compound & space group & functional & calculated VBM–CBM gap [eV] \\
\hline
Fr3RbHg2F9 & P-3m1 & r2SCAN & 0.00 \\